DFT results

[r2SCAN+D3(BJ)] Al₂CTe in #122: conventional cell volume (Z = 4) = 295.1 Å³, volume per atom = 18.45 Å³
[DFT-r2SCAN] Sc₂BiSe in #12: conventional cell volume (Z = 2) = 188.4 Å³
[r2SCAN+rVV10] CdPbO2 in P4/nmm: conventional cell volume = 133.8 Å³, number of formula units Z = 2, volume per atom = 16.72 Å³
[r2SCANh] alpha-Ga₂O₃: conventional cell volume (hexagonal axes) = 286.2 Å³, number of atoms in the cell = 30
[WC] In in I4/mmm: conventional cell volume (2 atoms) = 50.43 Å³
[DFT-r2SCAN] Ca4NiGe3 in C2/m: conventional cell volume = 781.1 Å³, number of formula units Z = 4, volume per atom = 24.41 Å³
[DFT-r2SCAN] AgInF4 in Cmmm: conventional cell volume (12 atoms) = 193.1 Å³
[PBE+D4] Al in Fm-3m: conventional cell volume (4 atoms) = 63.30 Å³, volume per atom = 15.83 Å³
[PET-OMat-S (machine-learned potential)] Al2Cu in P-3m1: conventional cell volume (Z = 1) = 43.95 Å³, volume per atom = 14.65 Å³
[DFT-PBE] GaAl2N3 in Cmc21: conventional cell volume = 264.0 Å³, number of atoms in the cell = 24
[DFT-r2SCAN] Li₂PdIn in #216: conventional cell volume (Z = 4) = 258.2 Å³
[DFT-PBEsol] HfMnRhRu in #111: conventional cell volume = 239.4 Å³, number of atoms in the cell = 16
[GFN1-xTB (tight binding)] Co3NiSi4 in R3: conventional cell volume (hexagonal axes, 24 atoms) = 280.4 Å³
[DFT-PBEsol] NbW₄MoC₆ in #187: conventional cell volume = 125.3 Å³, number of atoms in the cell = 12, volume per atom = 10.44 Å³
[rVV10] Au₂HfAl in #225: conventional cell volume (Z = 4) = 296.0 Å³, volume per atom = 18.50 Å³
[EAM (force field)] Ag₄Cu₃Al in #160: conventional cell volume (hexagonal axes, 24 atoms) = 368.4 Å³, volume per atom = 15.35 Å³
[r2SCAN+rVV10] CaB₂O₄ in #66: conventional cell volume = 265.6 Å³, number of formula units Z = 4
[r2SCAN+U] rhombohedral BiFeO3 in R3c: conventional cell volume (hexagonal axes) = 375.9 Å³, number of atoms in the cell = 30
[DFT-r2SCAN] CuTl2 in I4/mcm: conventional cell volume = 264.7 Å³, number of atoms in the cell = 12
[r2SCAN+U+rVV10] BiNi₃O₆ in #62: conventional cell volume = 835.2 Å³, number of formula units Z = 8
[DFT-r2SCAN] Ba₂CuF₆ in #12: conventional cell volume (Z = 2) = 260.3 Å³, volume per atom = 14.46 Å³
[rSCAN] CsCl-type CoGa: conventional cell volume (2 atoms) = 23.03 Å³, volume per atom = 11.52 Å³
[r2SCAN+rVV10] Hg₂Zn₂TeSe₃ in #5: conventional cell volume = 429.3 Å³, number of formula units Z = 2
[DFT-r2SCAN] SrMgZn₄ in #216: conventional cell volume = 463.7 Å³, number of formula units Z = 4, volume per atom = 19.32 Å³
[rigid-ion Morse (force field)] ordered Sn₀.₅Si₀.₅O₂ in #46: conventional cell volume = 603.5 Å³, number of atoms in the cell = 24, volume per atom = 25.15 Å³
[DFT-PBEsol] Cu₂HgGeTe₄ in #40: conventional cell volume (Z = 4) = 903.7 Å³
[DFT-PBEsol] NbWCN in #156: conventional cell volume (Z = 1) = 42.08 Å³
[r2SCAN+rVV10] Na2PbI4 in C2/m: conventional cell volume (14 atoms) = 528.4 Å³
[DFT-PBE] NpOsPt in #8: conventional cell volume (Z = 12) = 662.4 Å³, volume per atom = 18.40 Å³
[DFT-r2SCAN] SrY4In5 in P4/mmm: conventional cell volume (Z = 1) = 277.5 Å³, volume per atom = 27.75 Å³
[rVV10] FeCoS₂ in #115: conventional cell volume = 64.83 Å³, number of atoms in the cell = 4
[DFT-r2SCAN] Ta₄CoGe in #97: conventional cell volume = 193.3 Å³, number of formula units Z = 2